DFT results

- Sc2Ti3O9 (space group Cc, monoclinic): r²SCAN incompressibility 196 GPa
- LiYbW2O8 (space group P2/c, monoclinic): r²SCAN incompressibility 101 GPa